Calculated properties

1. Al1 As2 In3 Sb2 (Pmm2): DFT (PBEsol) unit cell volume (8 atoms) 239.2 Å³
2. Hg2STe (I-42d): PET-MAD-S 1.6+D3(BJ) (machine-learned potential) unit cell volume 478.9 Å³, number of atoms in the cell 16
3. F8 Lu1 Sr1 Y1 (C2/c): DFT (PBEsol) volume of the unit cell (Z = 4) 563.2 Å³
4. In1 Te2 Ti1 (P4/mmm): DFT (PBEsol) unit cell volume (4 atoms) 104.2 Å³, volume per atom 26.04 Å³
5. Ta3GaSi (Cmmm): r2SCAN meta-GGA cell volume V 320.0 Å³, number of atoms in the cell 20
6. B1 La1 N2 (Pnma): r2SCAN meta-GGA conventional cell volume (16 atoms) 201.9 Å³
7. Be1 Hg3 S4 (I-42m): r2SCAN0+SOC unit cell volume (Z = 2) 350.1 Å³, volume per atom 21.88 Å³
8. Fe1 Ge1 Li1 V1 (F-43m): r2SCAN meta-GGA unit cell volume (16 atoms) 192.3 Å³, volume per atom 12.02 Å³